FeCrAs in P-62m, No. 189 by r2SCAN => total magnetic moment 1.14 μB/formula unit
PuTeCl in P21/m, No. 11 by r2SCAN+rVV10 => magnetic moment per formula unit 0.00 μB
HfNb3C2Te4 in P-3m1 by PBE => total spin moment per formula unit 0.00 μB
GaCu4Ni15 in P4/mmm, No. 123 by r2SCAN => total magnetic moment 7.90 μB per formula unit
CrAu4 in I4/m, No. 87 by PBEsol (remark: not the ground state) => total magnetization per formula unit 3.63 μ_B
Zn2Pd3Ti in P4/mmm, No. 123 by r2SCAN => magnetic moment per formula unit 0.76 μB
Mn2Cl2BrI in R3m, No. 160 by SCAN+rVV10 (remark: other calculations of this phase find no net moment) => total magnetic moment 10.00 μB/formula unit
Ni4MgLiGe2 in P4/mmm, No. 123 by r2SCAN => net moment 0.00 μB/formula unit